[r²SCAN shifted to the HSE06 gap] La4Cu3MoO12 [P2_1/m]: n at 589 nm along the indicatrix axis 3° from the crystallographic c axis = 2.10, refractive index at 589 nm for light polarized along b = 2.12, refractive index at 589 nm for light polarized almost perpendicular to the bc plane = 2.16
[r2SCAN meta-GGA] La2ZrPt3Ge4 [P-4m2] (remark: metallic, and in good metals electrons carry most of the heat): B/G = 3.07, longitudinal wave velocity = 4.18 km s⁻¹, vt = 1.99 km s⁻¹, mean sound speed = 2.24 km s⁻¹, Debye temperature (ΘD) = 244 K, κL,min = 0.61 W/m-K
[r²SCAN+rVV10] Rb3TlPu2Te6 [C2/m]: modulus of the Pu atomic spin moment with SO coupling = 4.39 μB
[r2SCAN meta-GGA] HgBe4I10 [C2/m]: mass per unit volume = 4.23 g/cm3, energy above the lowest-energy combination of other phases = 16 meV/atom, atomisation energy per atom = 2.47 eV per atom
[r²SCAN+U] NiF3 (nickel trifluoride) [R-3]: ΔE_hull = 0.0 meV/atom, mass per unit volume = 4.48 g/cm3
[r2SCAN meta-GGA] ScAuGe [P6_3mc]: resistivity × MFP, worst axis = 161 ×10⁻¹⁶ Ω m²
[HSEsol] Ca2PdSn(SO4)6 [R3]: formation energy per atom = -1.7 eV per atom
[r²SCAN+U] CrPO4 [Imma]: specific heat at constant volume at 298 K = 0.636 J g⁻¹ K⁻¹
[r²SCAN+rVV10] AlTaBr8 [Cmcm]: formation energy per atom = -1.1 eV per atom
[PBEsol+D3(BJ)] KNa2P [Fm-3m]: single-crystal elastic constant C44 = 25.02 GPa, VRH Poisson's ratio = 0.202, speed of sound (longitudinal, polycrystalline) = 4.973 km s⁻¹, polycrystalline shear wave velocity = 3.040 km s⁻¹, Debye temperature from elastic wave velocities = 360.2 K
[r²SCAN+rVV10] PbIn2S4(100) surface [Pnma]: γ_surf = 0.6 J/m2
[HSE06 hybrid DFT] LaCr4Am3O12 [Pm]: computed minimum direct energy gap = 2.81 eV